formula	space group	case	functional	theoretical energy gap [eV]
ordered W0.25Mo0.75N	P-3m1, #164	-	hybrid DFT (HSE06)	0.0
CaPd3P16F48	R3m, #160	-	r2SCAN+rVV10	0.9
Zr4C3P	P63/mmc, #194	-	DFT (r2SCAN)	0.0
Y2AlGaO6	P21/c, #14	-	DFT (LDA)	4.9
zirconyl nitrate (ZrO(NO3)2)	Pbcn, #60	-	r2SCAN+rVV10	3.7
SrCaAs2	P-62m	-	GW (G0W0 from r2SCAN)	1.0
SrYCuTeSe2	Cmcm, #63	-	hybrid DFT (HSE06)	1.6
SrLa2S2F4	I4/mmm, #139	-	DFT (r2SCAN)	2.2
Pb7TeO13	R3m	-	hybrid DFT (HSE06)	2.1
Cs3Y2PuSe6	C2/m, #12	-	hybrid DFT (HSE06)	2.2
rubidium silicide (RbSi)	P3m1, #156	-	rSCAN	0.0
Ba24(BO3)8P7F	Cm, #8	-	hybrid DFT (HSE06)	0.9
C7H8S	P21, #4	+3.6% biaxial strain parallel to (010)	rVV10	3.4
HfNbS4	P-3m1, #164	+2.4% [1-100] uniaxial strain, lateral dimensions fixed	HISS	0.0
Ni9PdAl2	P4/mmm, #123	-	DFT (r2SCAN)	0.0
CaZnGa4O8	F-43m, #216	-	TASK	4.2
Y3Zn7Ga4	C2/m, #12	-	DFT (r2SCAN)	0.0
BaSc2F8	C2/m	-	DFT (r2SCAN)	6.2
W3C	Pnma	on the lattice of Cr3C	HISS	0.0
Be2ZnHgS4	P-42m	-	r2SCANh	2.9
CuBe2GaTe4	I-4, #82	-	hybrid DFT (HSE06)	1.6
FrSnAs	P63mc, #186	(10-10) face, 14.6 Å thick film	HISS+SOC	0.0
BaCaPtO3	C2/m, #12	in the BaSrPtO3 lattice	DFT-PBEsol	0.7
Na2Pt	Pn-3m	-	hybrid DFT (HSE06)	1.4
lanthanum tantalate (LaTaO4)	P21/c, #14	-	hybrid DFT (HSE06)	4.3
Ta5Nb5Mn2	Pmmm	1 + 1 superlattice	DFT (LDA)	0.0
CoRh3As4S4	R3, #146	-	hybrid DFT (HSE06)	1.8
Ba2AuSb	P4/mmm	-	hybrid DFT (HSE06)	0.0
C11H11NO2	P21	-	hybrid DFT (HSE06)	4.8
CaPb2Te3	Immm, #71	-1% strain applied along the [010] axis	hybrid DFT (HSE06)	1.7
C2H9ClFeN3O3S	P-1, #2	-	hybrid DFT (HSE06)	2.5
PtCoNi2Si8	R-3m, #166	under 6 GPa	r2SCAN+SOC	0.0